Calculated properties

1. Fe5Ti3O12 (No. 1): r²SCAN+U electrons per atom (filled shells, Fe 3d) 6.0, band centre from the valence band top (filled shells, Fe 3d) -4.89 eV, electrons per atom (filled shells, Ti 3d) 1.9, band centre from the valence band top (filled shells, Ti 3d) -4.97 eV, electrons per atom (filled shells, O 2p) 5.1, band centre from the valence band top (filled shells, O 2p) -4.36 eV
2. Ca4Pu3ZrN8 (No. 166): r²SCAN electrons per atom (filled shells, Pu 6d) 1.7, electrons per atom (filled shells, Pu 5f) 4.9, electrons per atom (filled shells, Zr 4d) 2.1